Calculated properties

formula	symmetry	method	result
LiF	-	r2SCAN+D4	unit cell volume 63.07 Å³; number of formula units Z 4
SnV2O7	Pa-3	r²SCAN	unit cell volume 674.8 Å³; number of atoms in the cell 40
Ga4P3As	R3m	PET-OMat-S+D3(BJ) (machine-learned potential)	unit cell volume (hexagonal axes) 500.0 Å³; number of atoms in the cell 24; volume per atom 20.84 Å³
NaTi2BiO6	R3	PBEsol	unit cell volume (hexagonal axes) 348.6 Å³; number of formula units Z 3
WCoAs	P4/nmm	PET-OMat-S (machine-learned potential)	unit cell volume 82.35 Å³; number of formula units Z 2
WP	P63/mmc	AM05	unit cell volume (Z = 4) 113.0 Å³
Ca2PtGaO6	R-3	MACE-MPA-0 (machine-learned potential)	unit cell volume (hexagonal axes) 353.1 Å³; number of atoms in the cell 30
In2Ga2P2SbAs	P2	r²SCAN	unit cell volume (8 atoms) 205.3 Å³